First-principles data

Compound	Symmetry	Case	Theory	Remark	Defect formation energy at mid-gap [eV]
Si2Se	Cmcm	O on Se's site, in the growth that favours it most	r²SCAN+rVV10 with HSE06 band edges	-	1.51
LaAgOTe	P4/nmm	vanadium substituting for La, in the growth that favours it most	r²SCAN with HSE06 band edges	further charges may be stable	1.22
Cu2HfTe2S	C2/m	antisite Te on the S sublattice (Te(S)), in the growth that favours it most	r²SCAN with HSE06 band edges	Its formation energy is below zero at every Fermi level, so either the crystal takes up this defect in bulk, or a competing phase that would limit it isn't listed	-0.19
BiSe2	C2/m	I on Se's site, site 4i at 0.35 0 0.39, in the growth that favours it most	r²SCAN+rVV10 with HSE06 band edges	-	1.16